First-principles data

Crystal	Symmetry	Functional	Remark	Volume of the unit cell (Z = 2) [Å³]
Ti$_{2}$PdB$_{2}$	No. 65	SevenNet-0 (machine-learned potential)	doubtful: it relaxed to a cell whose proportions differ from the given one's by over 8%	113.0